Within r2SCAN+U shifted to the HSE06 gap, Li5FeBr8 [Cmmm] is found to have a refractive index along the a axis at 589 nm of 2.06, an index of refraction for b-polarized light (589 nm) of 2.05 and a refractive index n in the crystallographic c direction at λ = 589 nm of 2.09.